First-principles data

formula	symmetry	functional	cell volume (3 atoms) [Å³]
LaHgGa	P-6m2	DFT-r2SCAN	76.02